YPd14Bi (P4/mmm)
functional: r²SCAN
Fermi-level DOS projected onto Y 4d orbitals (per eV per Y atom): 0.18
Fermi-level DOS projected onto Pd 4d orbitals (per eV per Pd atom): 1.04
Fermi-level DOS projected onto Bi 6s orbitals (per eV per Bi atom): 0.10
Fermi-level DOS projected onto Bi 6p orbitals (per eV per Bi atom): 0.40

C12H12Cu2O4S4 (P21/c, #14)
functional: r2SCAN+rVV10
average Bader volume per Cu atom: 14.2 Å^3
average Bader volume per H atom: 6.1 Å^3
average Bader volume per C atom: 9.3 Å^3
average Bader volume per O atom: 15.2 Å^3
average Bader volume per S atom: 21.5 Å^3

Al3AuZr12 (P4/mmm, #123)
functional: r²SCAN
computed SOC-corrected band gap: 0.00 eV

In4Rh5Zr (P4/mmm, #123)
functional: r²SCAN
average Bader volume per Zr atom: 12.5 Å^3
average Bader volume per Rh atom: 18.7 Å^3
average Bader volume per In atom: 15.3 Å^3

Sn19Cu4Ba4 (I-43m, #217)
functional: r2SCAN+rVV10
formation energy per atom: -0.29 eV atom⁻¹

Ba4PbTeSe4 (I4/m)
functional: r²SCAN
remark: without LO-TO splitting
highest phonon wavenumber at q = 0 (without LO–TO splitting): 134 cm⁻¹

C20H20O6 (P-1, #2)
functional: r2SCAN+rVV10
electron effective mass at 6° from [1−10]: 2.3 m_0
electron effective mass at 12° from [10−1]: 8.9 m_0
electron effective mass at 13° from [111]: 12 m_0

LaNaSe2 (P-3m1, #164)
functional: r²SCAN
remark: doubtful
average electron effective mass: 1.04 m_0